First-principles data

rocksalt hafnium nitride
functional: rev-vdW-DF2
cell volume V (8 atoms): 91.82 Å³

Hf4ZrTiN4 (space group P2/m)
functional: SevenNet-0 (machine-learned potential)
cell volume V (10 atoms): 136.1 Å³
volume per atom: 13.61 Å³

Ca2Ni4AgSb3 (space group P-4m2)
functional: PET-OMat-S (machine-learned potential)
cell volume V: 194.3 Å³
number of formula units Z: 1

MgVRu2 (space group P4/mmm)
functional: r2SCAN
cell volume V: 56.28 Å³
number of formula units Z: 1

Au5Cu4 (space group I4/mmm)
functional: SevenNet-0 (machine-learned potential)
cell volume V (18 atoms): 277.7 Å³

TaMoCN (space group R3m)
functional: PBEsol
cell volume V (hexagonal axes): 127.7 Å³
number of atoms in the cell: 12

LaInO (space group P4/nmm)
functional: r2SCAN
cell volume V: 143.4 Å³
number of formula units Z: 2

ZrNbTe8 (space group P4/mcc)
functional: r2SCAN+rVV10
cell volume V (20 atoms): 604.8 Å³

W5Ag (space group Cmmm)
functional: PBEsol
cell volume V: 191.1 Å³
number of atoms in the cell: 12

Y4Cd2MgZnAs4O4 (space group I-42m)
functional: PBEsol
cell volume V: 571.2 Å³
number of formula units Z: 2

CrS3 (space group Ama2)
functional: PBE+D3(BJ)
cell volume V: 366.8 Å³
number of atoms in the cell: 16
volume per atom: 22.93 Å³

Fe3ScO6 (space group R3)
functional: r2SCAN
cell volume V (hexagonal axes): 312.6 Å³
number of formula units Z: 3